Calculations on Zr10Sn3Sb3 [P-62m] with DFT-r2SCAN yield a distance to the convex hull of 10 meV/atom, a cohesive energy of 5.36 eV atom⁻¹, a DOS(EF) of 0.61 per eV per atom, a γ_bare of 23.0 mJ/(mol K²), a D_calc of 7.49 g/cc and a spin-orbit-corrected formation energy per atom of -0.713 eV atom⁻¹.
Calculations on Al3Pt12W [P4/mmm, No. 123] with DFT-r2SCAN yield a distance to the convex hull of 19 meV/atom, a cohesive energy of 6.04 eV atom⁻¹, a DOS(EF) of 0.49 per eV per atom, a γ_bare of 18.2 mJ/(mol K²), a D_calc of 18.14 g/cc and a spin-orbit-corrected formation energy per atom of -0.583 eV atom⁻¹.
With DFT-r2SCAN, we obtain for Co2CaSiB [I4mm, No. 107] a distance to the convex hull of 87 meV/atom, a cohesive energy of 4.84 eV atom⁻¹, a DOS(EF) of 0.42 per eV per atom, a γ_bare of 5.00 mJ/(mol K²) and a D_calc of 4.78 g/cc.
Calculations on Ca2MgZn3Ga4 [P-4m2] with DFT-r2SCAN yield a distance to the convex hull of 49 meV/atom, a cohesive energy of 2.54 eV atom⁻¹, a DOS(EF) of 0.40 per eV per atom, a γ_bare of 9.4 mJ/(mol K²) and a D_calc of 4.91 g/cc.
Calculations on Ga3Cu2Ca4 [C2/m, No. 12] with DFT-r2SCAN yield a distance to the convex hull of 97 meV/atom, a cohesive energy of 3.05 eV atom⁻¹, a DOS(EF) of 0.51 per eV per atom, a γ_bare of 10.80 mJ/(mol K²) and a D_calc of 3.91 g/cc.
Calculations on GaPdZr4 [P4/mcc, No. 124] with DFT-r2SCAN yield a distance to the convex hull of 17 meV/atom, a cohesive energy of 5.44 eV atom⁻¹, a DOS(EF) of 0.73 per eV per atom, a γ_bare of 10.38 mJ/(mol K²) and a D_calc of 7.37 g/cc.
Calculations on ordered Mg0.2Zn0.8Ga [C2/m, No. 12] with DFT-r2SCAN yield a distance to the convex hull of 102 meV/atom, a cohesive energy of 2.13 eV atom⁻¹, a DOS(EF) of 0.24 per eV per atom, a γ_bare of 1.14 mJ/(mol K²) and a D_calc of 5.91 g/cc.
Calculations on AuPt3LaB [P6/mmm, No. 191] with DFT-r2SCAN yield a distance to the convex hull of 0.0 meV/atom, a cohesive energy of 5.94 eV atom⁻¹, a DOS(EF) of 0.37 per eV per atom, a γ_bare of 5.28 mJ/(mol K²), a D_calc of 15.03 g/cc and a spin-orbit-corrected formation energy per atom of -0.824 eV atom⁻¹.
With DFT-r2SCAN, we obtain for Ba5Al2Sn5 [C2/m] a distance to the convex hull of 102 meV/atom, a cohesive energy of 3.42 eV atom⁻¹, a DOS(EF) of 0.40 per eV per atom, a γ_bare of 11.2 mJ/(mol K²), a D_calc of 5.01 g/cc and a spin-orbit-corrected formation energy per atom of -0.613 eV atom⁻¹.
With DFT-r2SCAN, we obtain for PrAsS [Pnma] a distance to the convex hull of 0.0 meV/atom, a DOS(EF) of 0.004 per eV per atom, a γ_bare of 0.024 mJ/(mol K²) and a D_calc of 5.89 g/cc.
With DFT-r2SCAN, we obtain for ZnPdIr8B6 [Pmmm, No. 47] a distance to the convex hull of 49 meV/atom, a cohesive energy of 6.48 eV atom⁻¹, a DOS(EF) of 0.38 per eV per atom, a γ_bare of 14.4 mJ/(mol K²), a D_calc of 15.89 g/cc and a spin-orbit-corrected formation energy per atom of -0.231 eV atom⁻¹.
With DFT-r2SCAN, we obtain for Ta4FeS8 [P63/mmc, No. 194] a distance to the convex hull of 0.0 meV/atom, a cohesive energy of 5.80 eV atom⁻¹, a DOS(EF) of 0.37 per eV per atom, a γ_bare of 11.4 mJ/(mol K²), a D_calc of 7.29 g/cc and a spin-orbit-corrected formation energy per atom of -1.173 eV atom⁻¹.
Calculations on YMn2GaC [Cmcm] with DFT-r2SCAN yield a distance to the convex hull of 58 meV/atom, a cohesive energy of 4.56 eV atom⁻¹, a DOS(EF) of 0.32 per eV per atom, a γ_bare of 3.80 mJ/(mol K²) and a D_calc of 6.11 g/cc.
With DFT-r2SCAN, we obtain for Sn2IrY2 [C2/m, No. 12] a distance to the convex hull of 0.0 meV/atom, a cohesive energy of 5.27 eV atom⁻¹, a DOS(EF) of 0.44 per eV per atom, a γ_bare of 5.15 mJ/(mol K²), a D_calc of 8.37 g/cc and a spin-orbit-corrected formation energy per atom of -0.890 eV atom⁻¹.
With DFT-r2SCAN, we obtain for ZnRhY3 [Fmmm, No. 69] a distance to the convex hull of 46 meV/atom, a cohesive energy of 4.36 eV atom⁻¹, a DOS(EF) of 0.51 per eV per atom, a γ_bare of 6.00 mJ/(mol K²) and a D_calc of 6.08 g/cc.
Calculations on RuCo3Zr2 [R-3m, No. 166] with DFT-r2SCAN yield a distance to the convex hull of 99 meV/atom, a cohesive energy of 5.59 eV atom⁻¹, a DOS(EF) of 0.84 per eV per atom, a γ_bare of 11.82 mJ/(mol K²) and a D_calc of 8.69 g/cc.
With DFT-r2SCAN, we obtain for Ga4IrSc5 [P4/mmm, No. 123] a distance to the convex hull of 34 meV/atom, a cohesive energy of 4.60 eV atom⁻¹, a DOS(EF) of 0.44 per eV per atom, a γ_bare of 10.4 mJ/(mol K²), a D_calc of 6.34 g/cc and a spin-orbit-corrected formation energy per atom of -0.733 eV atom⁻¹.
With DFT-r2SCAN, we obtain for Pd9RhMn2 [P4/mmm, No. 123] a distance to the convex hull of 38 meV/atom, a cohesive energy of 4.29 eV atom⁻¹, a DOS(EF) of 0.80 per eV per atom, a γ_bare of 22.7 mJ/(mol K²) and a D_calc of 10.92 g/cc.
With DFT-r2SCAN, we obtain for Sc4NiIr2 [R-3m] a distance to the convex hull of 0.0 meV/atom, a cohesive energy of 5.85 eV atom⁻¹, a DOS(EF) of 0.51 per eV per atom, a γ_bare of 8.33 mJ/(mol K²), a D_calc of 8.08 g/cc and a spin-orbit-corrected formation energy per atom of -0.835 eV atom⁻¹.
With DFT-r2SCAN, we obtain for NbPd6Cu5 [Cmmm] a distance to the convex hull of 9 meV/atom, a cohesive energy of 4.43 eV atom⁻¹, a DOS(EF) of 0.33 per eV per atom, a γ_bare of 9.5 mJ/(mol K²) and a D_calc of 10.57 g/cc.
Calculations on Ga2Ru4FeSc [P4/mmm, No. 123] with DFT-r2SCAN yield a distance to the convex hull of 0.0 meV/atom, a cohesive energy of 5.33 eV atom⁻¹, a DOS(EF) of 0.75 per eV per atom, a γ_bare of 14.24 mJ/(mol K²) and a D_calc of 9.59 g/cc.
With r2SCAN+rVV10, we obtain for La7NBr12 [R-3, No. 148] a distance to the convex hull of 69 meV/atom, a cohesive energy of 4.62 eV atom⁻¹, a DOS(EF) of 0.35 per eV per atom, a γ_bare of 16.6 mJ/(mol K²) and a D_calc of 5.08 g/cc.
With DFT-r2SCAN, we obtain for Al3Pd [Pnma, No. 62] a distance to the convex hull of 25 meV/atom, a cohesive energy of 4.20 eV atom⁻¹, a DOS(EF) of 0.24 per eV per atom, a γ_bare of 2.24 mJ/(mol K²) and a D_calc of 4.80 g/cc. In the lab, Al3Pd (phase not stated) shows a density of 4.583 g/cm³ (X-ray).
Calculations on MgLa3N [Pmmm, No. 47] with r2SCAN+rVV10 yield a distance to the convex hull of 64 meV/atom, a cohesive energy of 4.53 eV atom⁻¹, a DOS(EF) of 0.98 per eV per atom, a γ_bare of 11.55 mJ/(mol K²) and a D_calc of 5.45 g/cc.